Calculated properties

With r2SCAN+rVV10, we obtain for VB(001) (Cmcm) on top of ZnCN2(110) (I-42d) a shortest film–substrate distance of 1.54 Å and a dipole potential step across the interface of -0.98 eV.
With r2SCAN meta-GGA, we obtain for As on N's site next to Mn on Ga's site in wurtzite GaN in P63mc a binding energy for As(N)^0 + Mn(Ga)^2+ → (As(N)–Mn(Ga))^2+ (positive = bound) of 1.06 eV, a binding energy for As(N)^0 + Mn(Ga)^1+ → (As(N)–Mn(Ga))^1+ (positive = bound) of 1.06 eV, a binding energy for As(N)^0 + Mn(Ga)^0 → (As(N)–Mn(Ga))^0 (positive = bound) of 0.87 eV and a binding energy for As(N)^0 + Mn(Ga)^1- → (As(N)–Mn(Ga))^1- (positive = bound) of 0.07 eV.
With r2SCAN meta-GGA, we obtain for La2MgPt3Zn4 in P-4m2 a La 5d contribution to N(EF) in states per eV per La atom of 0.93, a La 4f contribution to N(EF) in states per eV per La atom of 0.11, a Pt 5d contribution to N(EF) in states per eV per Pt atom of 0.20 and a Zn 3d contribution to N(EF) in states per eV per Zn atom of 0.008.
With r2SCAN with HSE06 band edges, we obtain for a Se-site vacancy in Sc2(SeO3)2(SeO4) in P21/c (site 4e at 0.29 0.1 0.05) a (1-/2-) double acceptor level above the valence band of 3.21 eV and a (1-/2-) double acceptor level below the conduction band of 2.45 eV.